Q: What does PET-MAD-S 1.6 (machine-learned potential) give for In2 O8 Sb1 W1 [Cmmm, #65]?
A: The atomic volume is 12.3 Å³ per atom.

Task: estimate the r²SCAN with HSE06's shift result for BaO-B<sub>2</sub>O<sub>3</sub>-Al<sub>2</sub>O<sub>3</sub> glass (24.4 mol% B<sub>2</sub>O<sub>3</sub> and 23.7 mol% Al<sub>2</sub>O<sub>3</sub>, balance BaO) (remark: a learned potential made the glass).
Answer: theoretical Tauc gap energy E<sub>T</sub> 5.779 eV and n(633 nm) 1.668